Computed values

[r²SCAN] Na4(AsO4)(OH) (Pnma): O 2p orbital occupancy per atom = 5.1, occupied O 2p band centre relative to the VBM = -1.51 eV
[r²SCAN] Sc4TiSb5 (I4/mmm): Sc 3d orbital occupancy per atom = 1.8, barycentre of the filled part of the Sc 3d band referenced to the Fermi energy = -2.35 eV, Ti 3d orbital occupancy per atom = 2.8, barycentre of the filled part of the Ti 3d band referenced to the Fermi energy = -1.96 eV, Sb 5s orbital occupancy per atom = 1.6, barycentre of the filled part of the Sb 5s band referenced to the Fermi energy = -9.57 eV